Simulation summary

r²SCAN shifted to the HSE06 gap run on BaNi2S3 in P41212 finished: calculated E_onset − E_g = 0.41 eV, threshold energy for direct absorption of 10 per micrometer = 2.95 eV, direct-transition absorption coefficient α(589 nm) = 0.00 per μm, ideal solar conversion efficiency of a 0.5 micron thick PV cell without phonon-assisted absorption = 9.3 %